DFT results

CdNi$_2$Cl$_6$ in P$\bar{3}$1m, trigonal was studied in HSE06 hybrid DFT, where its size of the largest magnetic moment inside any nickel atomic sphere equals 1.69 μB.
Within HSE06 hybrid DFT, Na$_2$BaU$_2$O$_7$ in I4/mmm, tetragonal is found to have a size of the largest magnetic moment inside any uranium atomic sphere of 0.84 μB.